DFT results

| Formula | Space group | Functional | Resistivity at 300 K of a square wire 8 nm wide [μΩ cm] |
|---|---|---|---|
| Cu$_{2}$MgGe | Cmcm, orthorhombic | DFT (PBEsol) | 13.2 |